First-principles data

formula & space group & theory & calculated monolayer band gap [eV] \\
\hline
SrRe$_{2}$O$_{8}$ & P$\bar{3}$m1, no. 164 & HSE06 & 5.94 \\
NbS2I2 & C2/m & HSE06 & 2.39 \\